DFT results

compound	symmetry	theory	result
La4N3	R-3m	r²SCAN+rVV10	energy of exfoliation 95.4 meV/Å^2; exfoliation energy per atom 164 meV/atom; monolayer DOS at E_F 0.75 per eV per atom; single-layer work function Φ 3.82 eV; geometric thickness of one layer (without vdW radii) 8.81 Å
NiPd2Te3Se3	P31m	r²SCAN+rVV10	energy of exfoliation 39.4 meV/Å^2; exfoliation energy without dispersion correction 18.4 meV/Å^2